First-principles data

tetragonal Ta2WRe (No. 129) / G₀W₀@r²SCAN / G0W0 electron inelastic scattering length at 5 eV 1.3 nm / inelastic lifetime τ of 2 eV holes in the G0W0 approximation 13.3 fs / G0W0 hole inelastic mean free path at 2 eV 5.1 nm